When Cd4Te2SeS (I-42m) is calculated with r2SCAN and r2SCAN+rVV10 (remark: signs depend on the cell's orientation), the EO coefficient r41 is -4.15 pm/V and the EO coefficient r63 is -3.92 pm/V.